Calculated properties

We ran HSE06 on tungsten incorporated on the zirconium site in Zr₂Al₂O₇ glass (mean of the individual site values) (remark: this method missed its lab check; a learned potential made the glass) and found that its vertical level above valence band (charge +2 to +1) is 4.01 eV, its vertical level below conduction band (charge +2 to +1) is 1.26 eV, its vertical level above valence band (charge +1 to +2) is 1.68 eV, its vertical level below conduction band (charge +1 to +2) is 3.59 eV, its vertical level above valence band (charge +1 to 0) is 4.84 eV and its vertical level below conduction band (charge +1 to 0) is 0.43 eV. We ran HSE06 on an interstitial gold atom in SiN₁.₃₃₃ glass (mean of the individual site values) (remark: this method missed its lab check in oxides; a learned potential made the glass) and found that its vertical level above valence band (charge +2 to +1) is 0.93 eV, its vertical level below conduction band (charge +2 to +1) is 3.23 eV, its vertical level above valence band (charge 0 to +1) is 0.78 eV and its vertical level below conduction band (charge 0 to +1) is 3.38 eV. We ran HSE06 on gallium incorporated on the aluminum site in Al₂SiO₅ glass (mean of the individual site values) (remark: this method missed its lab check; a learned potential made the glass; HSE06 spreads holes too much in silica) and found that its vertical level above valence band (charge -1 to 0) is 2.80 eV, its vertical level below conduction band (charge -1 to 0) is 2.94 eV, its vertical level above valence band (charge -2 to -1) is 2.27 eV and its vertical level below conduction band (charge -2 to -1) is 3.47 eV. We ran HSE06 on Tl on Si's site in amorphous SiO2 (mean over sites) (remark: this method missed its lab check; a learned potential made the glass; HSE06 spreads holes too much in silica; often inside a band) and found that its vertical level above valence band (charge -1 to -2) is 8.10 eV and its vertical level below conduction band (charge -1 to -2) is -0.61 eV. We ran HSE06 on tungsten incorporated on the aluminum site in LaAlO₃ glass (mean of the individual site values) (remark: this method missed its lab check; a learned potential made the glass) and found that its vertical level above valence band (charge 0 to -1) is 5.26 eV, its vertical level below conduction band (charge 0 to -1) is 0.01 eV, its vertical level above valence band (charge -1 to 0) is 2.98 eV and its vertical level below conduction band (charge -1 to 0) is 2.28 eV. When germanium incorporated on the hafnium site in HfO₂ glass (mean of the individual site values) is calculated with HSE06 (remark: this method missed its lab check; a learned potential made the glass), the vertical level above valence band (charge +1 to 0) is 2.46 eV, the vertical level below conduction band (charge +1 to 0) is 3.14 eV, the vertical level above valence band (charge -1 to 0) is 1.58 eV, the vertical level below conduction band (charge -1 to 0) is 4.04 eV, the vertical level above valence band (charge -1 to -2) is 4.36 eV and the vertical level below conduction band (charge -1 to -2) is 1.25 eV. When an interstitial magnesium atom in ZrO₂ glass (mean of the individual site values) is calculated with HSE06 (remark: this method missed its lab check; a learned potential made the glass; only 1 of 6 sites gave a value), the vertical level above valence band (charge +1 to +2) is 2.84 eV, the vertical level below conduction band (charge +1 to +2) is 2.14 eV, the vertical level above valence band (charge 0 to +1) is 3.68 eV and the vertical level below conduction band (charge 0 to +1) is 1.30 eV. We ran HSE06 on chromium incorporated on the indium site in InGaZnO₄ glass (mean of the individual site values) (remark: this method missed its lab check; a learned potential made the glass; only 3 of 6 sites gave a value) and found that its vertical level above valence band (charge +1 to +2) is -0.14 eV, its vertical level below conduction band (charge +1 to +2) is 2.89 eV, its vertical level above valence band (charge +1 to 0) is 2.45 eV and its vertical level below conduction band (charge +1 to 0) is 0.21 eV.